Simulation summary

Task: estimate the HSE result for Mo2CaO4 (#63).
Answer: max abs(m) in Mo atomic spheres 1.59 Bohr magnetons

Q: What does HSE give for BaNbV2O8 (C2/m)?
A: The max abs(m) in V atomic spheres is 0.26 Bohr magnetons and the max abs(m) in Nb atomic spheres is 0.22 Bohr magnetons.

Q: What does HSE give for AuPdF6 (#14)?
A: The max abs(m) in Au atomic spheres is 0.59 Bohr magnetons.

Task: estimate the HSE result for CoFe5P6O24 (#146).
Answer: max abs(m) in Fe atomic spheres 4.16 Bohr magnetons, max abs(m) in Co atomic spheres 3.10 Bohr magnetons and max abs(m) in O atomic spheres 0.10 Bohr magnetons

Task: estimate the HSE result for Sn2Ni2SrO7 (#139).
Answer: max abs(m) in Ni atomic spheres 1.69 Bohr magnetons

Task: estimate the HSE result for NiTi4O20P4 (#14).
Answer: max abs(m) in Ni atomic spheres 1.78 Bohr magnetons and max abs(m) in O atomic spheres 0.82 Bohr magnetons

Q: What does HSE give for Mn3K2Br8 (#12)?
A: The max abs(m) in Mn atomic spheres is 4.56 Bohr magnetons.

Task: estimate the HSE result for Ca2MgCr2O8·2H2O (#2).
Answer: max abs(m) in Cr atomic spheres 0.77 Bohr magnetons

Task: estimate the HSE result for FeCs2Cl4 (#139).
Answer: max abs(m) in Fe atomic spheres 3.60 Bohr magnetons

Task: estimate the HSE result for C10H12Br2CuN4O2 (#2).
Answer: max abs(m) in Cu atomic spheres 0.64 Bohr magnetons

Task: estimate the HSE result for Nb4GaTe8 (#160).
Answer: max abs(m) in Nb atomic spheres 0.65 Bohr magnetons

Q: What does HSE give for PdBa4SI2 (#10)?
A: The max abs(m) in Ba atomic spheres is 0.10 Bohr magnetons.

Q: What does HSE give for Fe2(PO4)Cl (C2/c)?
A: The max abs(m) in Fe atomic spheres is 3.45 Bohr magnetons.

Q: What does HSE give for GaFeMgO4 (#74)?
A: The max abs(m) in Fe atomic spheres is 4.07 Bohr magnetons and the max abs(m) in O atomic spheres is 0.19 Bohr magnetons.

Task: estimate the HSE result for SrNiTiP3O12 (#146).
Answer: max abs(m) in Ni atomic spheres 1.69 Bohr magnetons

Q: What does HSE give for Ti2NiTe4 (#12)?
A: The max abs(m) in Ni atomic spheres is 1.28 Bohr magnetons and the max abs(m) in Ti atomic spheres is 0.75 Bohr magnetons.

Q: What does HSE give for Ru2Ba6ON6 (#148)?
A: The max abs(m) in Ru atomic spheres is 0.71 Bohr magnetons and the max abs(m) in N atomic spheres is 0.16 Bohr magnetons.

Task: estimate the HSE result for MgAg2AsS4 (#82).
Answer: max abs(m) in S atomic spheres 0.14 Bohr magnetons

Q: What does HSE give for Ti2InF8 (#71)?
A: The max abs(m) in Ti atomic spheres is 0.34 Bohr magnetons.

Q: What does HSE give for iron tetrapolyvanadate (#14)?
A: The max abs(m) in Fe atomic spheres is 4.04 Bohr magnetons.

Task: estimate the HSE result for FeMnKCl6 (#149).
Answer: max abs(m) in Mn atomic spheres 4.48 Bohr magnetons and max abs(m) in Fe atomic spheres 4.12 Bohr magnetons

Q: What does HSE give for VLiK2F6 (#225)?
A: The max abs(m) in V atomic spheres is 1.54 Bohr magnetons.

Task: estimate the HSE result for FeClF6 (P21).
Answer: max abs(m) in Fe atomic spheres 4.10 Bohr magnetons

Q: What does HSE give for Ir2GaBa5O11 (#62)?
A: The max abs(m) in Ir atomic spheres is 0.58 Bohr magnetons and the max abs(m) in O atomic spheres is 0.14 Bohr magnetons.